LDA run on Ni3Cu3Al2 (Pmm2) finished: unit-cell volume (Z = 1) = 88.28 Å³, volume per atom = 11.03 Å³
PBE+D3(BJ) run on VSe2 (P-3m1) (remark: not the ground state) finished: unit cell volume (Z = 1) = 56.34 Å³